Simulation summary

Q: What does DFT (r2SCAN) give for arsenopyrite-type rhodium diphosphide (temp. 300 K)?
A: The phonon frequency at which cumulative κ_lat reaches 50% of the total is 96 cm-1 and the phonon frequency at which cumulative κ_lat reaches 90% of the total is 189 cm-1.

Q: What does DFT (r2SCAN) give for orthorhombic AlGaO₃ (Pna2₁) (temp. 300 K)?
A: The phonon frequency at which cumulative κ_lat reaches 50% of the total is 75 cm-1 and the phonon frequency at which cumulative κ_lat reaches 90% of the total is 303 cm-1.

Task: estimate the DFT (r2SCAN) result for monoclinic IrCuSr₃O₆ (C2/c) (temp. 600 K).
Answer: phonon frequency at which cumulative κ_lat reaches 50% of the total 62 cm-1 and phonon frequency at which cumulative κ_lat reaches 90% of the total 162 cm-1

Q: What does DFT (r2SCAN) give for Dy-211 (CuDy₂BaO₅) (temp. 600 K)?
A: The phonon frequency at which cumulative κ_lat reaches 50% of the total is 50 cm-1 and the phonon frequency at which cumulative κ_lat reaches 90% of the total is 152 cm-1.

Task: estimate the DFT (r2SCAN) result for rhombohedral Pr₄Si₃S₁₂ (R3c) (temp. 300 K).
Answer: phonon frequency at which cumulative κ_lat reaches 50% of the total 41 cm-1 and phonon frequency at which cumulative κ_lat reaches 90% of the total 123 cm-1

Q: What does DFT (r2SCAN) give for alpha-Ta2C (P-3m1) (at 300 K)?
A: The phonon frequency at which cumulative κ_lat reaches 50% of the total is 133 cm-1 and the phonon frequency at which cumulative κ_lat reaches 90% of the total is 173 cm-1.

Q: What does r2SCAN+rVV10 give for 2H-WSe2 (P63/mmc) (at 600 K)?
A: The phonon frequency at which cumulative κ_lat reaches 50% of the total is 69 cm-1 and the phonon frequency at which cumulative κ_lat reaches 90% of the total is 110 cm-1.

Task: estimate the r2SCAN+rVV10 result for hexagonal molybdenum ditelluride (P-6m2) (temp. 300 K).
Answer: phonon frequency at which cumulative κ_lat reaches 50% of the total 50 cm-1 and phonon frequency at which cumulative κ_lat reaches 90% of the total 90 cm-1